r2SCAN meta-GGA predicts that orthorhombic La(OH)2Cl (space group No. 62) has an effective mass of electrons of 3.00 mₑ. r²SCAN+rVV10 gives triclinic C5H6N4 (space group No. 2) an effective mass of electrons of 2.80 mₑ. TASK predicts that RuO4 (space group C2/c) (at 2 GPa) has an effective mass of electrons of 2.62 mₑ. DFT (PBEsol) gives Ca3SeO6 (space group R-3) an effective mass of electrons of 0.68 mₑ. r²SCAN+U predicts that Li6Co2O7 (space group P-1) has an effective mass of electrons of 3.20 mₑ. r2SCAN meta-GGA gives monoclinic Na3BiHg2O6 (space group No. 12) an effective mass of electrons of 0.31 mₑ. r²SCAN+D4 predicts that monoclinic CH7N7O4 (space group No. 7) (remark: doubtful) has an effective mass of electrons of 6.59 mₑ. DFT-LDA gives trigonal CsTiO6Br (space group No. 149) an effective mass of electrons of 0.70 mₑ. r²SCAN+U+rVV10 gives monoclinic K2Mo2O5(C2O4)2·2H2O (space group No. 14) an effective mass of electrons of 24.00 mₑ. r²SCAN+rVV10 gives monoclinic C18H14ClF3O2 (space group No. 4) an effective mass of electrons of 2.80 mₑ. r²SCAN+rVV10 predicts that triclinic Cs3SnPS7 (space group No. 2) has an effective mass of electrons of 2.00 mₑ. r2SCAN meta-GGA predicts that triclinic Bi4Ta2O11 (space group No. 2) has an effective mass of electrons of 2.60 mₑ. r2SCAN meta-GGA predicts that LiLa2O3H (space group Immm) (+4.5% shear strain between [100] and [010]) has an effective mass of electrons of 0.67 mₑ. PBEsol+D3 gives cubic Ag3SO4F (space group No. 215) an effective mass of electrons of 0.42 mₑ. r2SCAN meta-GGA predicts that rhombohedral Li6BiP (space group No. 166) has an effective mass of electrons of 0.38 mₑ. DFT (PBEsol) predicts that monoclinic Mg4Sn4TeSSe6 (space group No. 8) (constrained to the Mg4Zn4TeSSe6 lattice) (remark: doubtful: the gap is so narrow that the bands may be inverted) has an effective mass of electrons of 0.51 mₑ. r²SCAN+rVV10 predicts that triclinic C18H8B2N4O4 (space group No. 2) has an effective mass of electrons of 3.40 mₑ. r²SCAN+U predicts that triclinic Cs2CoPd3F12 (space group No. 2) has an effective mass of electrons of 5.20 mₑ. r²SCAN+U+rVV10 gives CsCuVCl6 (space group C2) an effective mass of electrons of 12.00 mₑ. optB88-vdW gives tetragonal Cs2CaH2F2 (space group No. 139) an effective mass of electrons of 0.56 mₑ. DFT-LDA predicts that monoclinic ScTaO4 (space group No. 4) (strained +3% in shear between [100] and [010]) has an effective mass of electrons of 2.03 mₑ. r²SCAN+rVV10 predicts that Ag2MgTiSe4 (space group I-4) has an effective mass of electrons of 1.50 mₑ. DFT (PBEsol) gives GdSbO4 (space group P2/c) an effective mass of electrons of 0.40 mₑ. r²SCAN+rVV10 gives NaTl3Pu2Se6 (space group C2/m) an effective mass of electrons of 14.00 mₑ.